At the CHGNet 0.3.0 (machine-learned potential) level, tetragonal YAgSb2 (P4/nmm) shows a unit-cell volume of 200.6 Å³ and a number of formula units Z of 2.
According to r2SCAN meta-GGA, Ac2NiTiO6 (R-3) has a unit-cell volume (hexagonal axes, Z = 3) of 377.1 Å³.
According to rigid-ion Morse (force field), titanite-type CaSi2O5 has a unit cell volume (32 atoms) of 336.4 Å³ and a volume per atom of 10.51 Å³.
According to r2SCAN meta-GGA, LiCuMgSiSe2S2 (P-421m) has a cell volume (Z = 2) of 339.2 Å³ and a volume per atom of 21.20 Å³.
At the r2SCAN meta-GGA level, YZnAl4 (Cmcm) shows a unit cell volume (Z = 4) of 438.2 Å³.
At the PET-OMat-S (machine-learned potential) level, cubic Cr3Pd (Pm-3n) shows a volume of the unit cell of 106.6 Å³ and a number of formula units Z of 2.
At the r2SCAN meta-GGA level, orthorhombic LaZn2GaAl (Imm2) shows a unit cell volume of 196.3 Å³ and a number of formula units Z of 2.
At the DFT (PBE) level, orthorhombic Ag5CuSb2 (Pmm2) shows a conventional cell volume of 153.1 Å³ and a number of formula units Z of 1.
At the DFT (PBE) level, SnZnSeTe (P3m1) shows a cell volume (Z = 1) of 135.7 Å³.
At the PET-OMAD-S (machine-learned potential) level, Pb3Zr2Se7 (I4/mmm) shows a unit cell volume (Z = 2) of 660.6 Å³.
According to r2SCAN meta-GGA, rhombohedral Nb5W3 (R3m) has a volume of the conventional unit cell (hexagonal axes, 24 atoms) of 408.7 Å³ and a volume per atom of 17.03 Å³.
At the r²SCAN+rVV10 level, Ge3Se4Br4 (P-42m) shows a cell volume of 376.2 Å³ and a number of formula units Z of 1.
At the r2SCAN meta-GGA level, tetragonal Zr2PtAl2 (P4/mbm) shows a volume of the conventional unit cell of 182.6 Å³, a number of atoms in the cell of 10 and a volume per atom of 18.26 Å³.
According to MS2, cubic Rh7Pt (Fm-3m) has a unit-cell volume (32 atoms) of 436.2 Å³.
According to r2SCAN meta-GGA, Ni6Au2Sn9Pb3 (Pm) has a volume of the conventional unit cell of 411.0 Å³ and a number of atoms in the cell of 20.
At the r2SCAN meta-GGA level, hexagonal LiNbTe2 (P63/mmc) shows a unit cell volume (Z = 2) of 183.8 Å³.
At the DFT (PBEsol) level, orthorhombic In4B3P7 (Imm2) shows a unit cell volume of 514.4 Å³ and a number of atoms in the cell of 28.
According to r2SCAN meta-GGA, tetragonal PbFeO3 (I4mm) has a unit-cell volume (20 atoms) of 242.0 Å³.
At the HSE06+D3 level, rhombohedral CaMgBiCl (R-3m) shows a conventional cell volume (hexagonal axes, Z = 6) of 667.9 Å³.
At the rSCAN level, zinc-blende CdTe (F-43m) shows a cell volume V (8 atoms) of 282.4 Å³.
According to DFT (PBEsol), rhombohedral LiInAsCl (R3m) has a unit cell volume (hexagonal axes, Z = 3) of 310.0 Å³.
At the PBE+U level, triclinic KCaCoF6 (P1) shows a unit cell volume (27 atoms) of 428.8 Å³.
According to DFT-LDA, B2 TiPt has a volume of the unit cell of 30.21 Å³ and a number of formula units Z of 1.
At the r²SCAN-L level, orthorhombic Sr2InSi (Amm2) shows a volume of the conventional unit cell (8 atoms) of 255.0 Å³ and a volume per atom of 31.87 Å³.
At the DFT (PBEsol) level, monoclinic Ta2TiVC4 (C2/m) shows a cell volume of 163.4 Å³, a number of formula units Z of 2 and a volume per atom of 10.21 Å³.
At the r2SCAN meta-GGA level, hexagonal copper(I) phosphide shows a unit-cell volume (Z = 6) of 295.0 Å³ and a volume per atom of 12.29 Å³.
According to r²SCAN+rVV10, LiBa2SrN (Cmcm) has a unit-cell volume (20 atoms) of 762.0 Å³ and a volume per atom of 38.10 Å³.
According to PET-OMat-S (machine-learned potential), MgCdZn2S4 (I-4) has a unit cell volume of 356.6 Å³ and a number of formula units Z of 2.
At the r²SCAN+rVV10 level, monoclinic TiSn9O20 (C2/m) shows a volume of the conventional unit cell of 710.4 Å³, a number of formula units Z of 2 and a volume per atom of 11.84 Å³.
According to r²SCAN+U, TiV9O10 (C2/c) has a volume of the unit cell of 814.4 Å³, a number of formula units Z of 4 and a volume per atom of 10.18 Å³.
At the PET-OMAD-S (machine-learned potential) level, orthorhombic TaMoCuPt (Pmmm) shows a cell volume V (Z = 1) of 58.58 Å³ and a volume per atom of 14.65 Å³.
At the r2SCAN meta-GGA level, monoclinic Na4CuAgP2 (C2/m) shows a conventional cell volume of 326.2 Å³, a number of formula units Z of 2 and a volume per atom of 20.39 Å³.